Calculated properties

At the LDA level, Zr3O (R32) shows a magnetic moment of 0.00 μB/formula unit.
According to r2SCAN+rVV10, CSn (P-3m1) (remark: the magnetic order is undecided) has a magnetic moment of 0.01 μB/formula unit.
At the r²SCAN level, Al$_3$B$_4$LaO$_{12}$ (R32) shows a magnetic moment of 0.00 μB/formula unit.
According to HSE, Fe$_5$MnPt$_4$ (P4/mmm) (remark: another spin order may be lower) has a magnetic moment of 21.91 μB/formula unit.
At the GGA-PBE level, HfSe$_4$V (P4/mmm) (remark: another spin order may be lower) shows a magnetic moment of 2.00 μB/formula unit.
At the HSEsol level, BaHg$_7$S$_{16}$Sr$_8$ (P-1) shows a magnetic moment of 0.00 μB/formula unit.
According to r²SCAN, Br$_6$NiV$_2$ (P-31m) (remark: the magnetic order is undecided) has a magnetic moment of 4.00 μB/formula unit.
At the r2SCAN+rVV10 level, Br$_2$CsRb (R-3m) shows a magnetic moment of 0.00 μB/formula unit.